formula	space group	functional	result
In$_2$Se$_2$S	C2/m, No. 12	r2SCAN+rVV10	rms displacement of S along the a axis at 298 K 0.123 angstrom; u$_{rms}$(S) along b at 298 K 0.130 angstrom; S c-axis RMS displacement at 298 K 0.119 angstrom
Ta3AlC2	P63/mmc	r²SCAN	Ta c-axis RMS displacement at 298 K 0.049 angstrom; 298 K rms displacement ⟨u_⊥c²⟩^(1/2) of tantalum atoms 0.046 angstrom; Al c-axis RMS displacement at 298 K 0.057 angstrom; 298 K rms displacement ⟨u_⊥c²⟩^(1/2) of aluminum atoms 0.085 angstrom; C c-axis RMS displacement at 298 K 0.058 angstrom; 298 K rms displacement ⟨u_⊥c²⟩^(1/2) of carbon atoms 0.056 angstrom
Ca$_2$NAt	R$\bar{3}$m, No. 166	r²SCAN	Ca c-axis RMS displacement at 298 K 0.092 angstrom; 298 K rms displacement ⟨u_⊥c²⟩^(1/2) of calcium atoms 0.097 angstrom; N c-axis RMS displacement at 298 K 0.100 angstrom; 298 K rms displacement ⟨u_⊥c²⟩^(1/2) of nitrogen atoms 0.095 angstrom; At c-axis RMS displacement at 298 K 0.118 angstrom; 298 K rms displacement ⟨u_⊥c²⟩^(1/2) of astatine atoms 0.091 angstrom
BiSe$_2$	C2/m, No. 12	r2SCAN+rVV10	rms displacement of Bi along the a axis at 298 K 0.134 angstrom; u$_{rms}$(Bi) along b at 298 K 0.127 angstrom; Bi c-axis RMS displacement at 298 K 0.135 angstrom; rms displacement of Se along the a axis at 298 K 0.137 angstrom; u$_{rms}$(Se) along b at 298 K 0.125 angstrom; Se c-axis RMS displacement at 298 K 0.116 angstrom
Y3Ag4InS8	R-3m	r2SCAN+rVV10	S c-axis RMS displacement at 298 K 0.111 angstrom; 298 K rms displacement ⟨u_⊥c²⟩^(1/2) of sulfur atoms 0.114 angstrom
AgFeV$_2$O$_7$	P$\bar{1}$, No. 2	r2SCAN+U	rms displacement of Ag along the a axis at 298 K 0.134 angstrom; u$_{rms}$(Ag) along b at 298 K 0.152 angstrom; Ag c-axis RMS displacement at 298 K 0.169 angstrom; rms displacement of Fe along the a axis at 298 K 0.075 angstrom; u$_{rms}$(Fe) along b at 298 K 0.081 angstrom; Fe c-axis RMS displacement at 298 K 0.085 angstrom
Ba$_2$Cu$_2$NiF$_{12}$	P$\bar{1}$, No. 2	r2SCAN+U	rms displacement of Ba along the a axis at 298 K 0.111 angstrom; u$_{rms}$(Ba) along b at 298 K 0.090 angstrom; Ba c-axis RMS displacement at 298 K 0.100 angstrom; rms displacement of Cu along the a axis at 298 K 0.082 angstrom; u$_{rms}$(Cu) along b at 298 K 0.081 angstrom; Cu c-axis RMS displacement at 298 K 0.084 angstrom
Zr$_2$Ag	I4/mmm, No. 139	r²SCAN	Zr c-axis RMS displacement at 298 K 0.087 angstrom; 298 K rms displacement ⟨u_⊥c²⟩^(1/2) of zirconium atoms 0.078 angstrom; Ag c-axis RMS displacement at 298 K 0.115 angstrom; 298 K rms displacement ⟨u_⊥c²⟩^(1/2) of silver atoms 0.111 angstrom